tetragonal HfCuLi2O4 (I-4m2, tetragonal); r2SCAN meta-GGA; energy above the convex hull 62 meV/atom; crystal binding energy relative to isolated atoms 5.48 eV atom⁻¹; crystallographic density Dx 6.83 g/cm³; formation energy per atom including spin-orbit coupling -2.385 eV atom⁻¹
trigonal RuAlAcO6 (P-31c, trigonal); HSE06 hybrid DFT; calculated bandgap 1.50 eV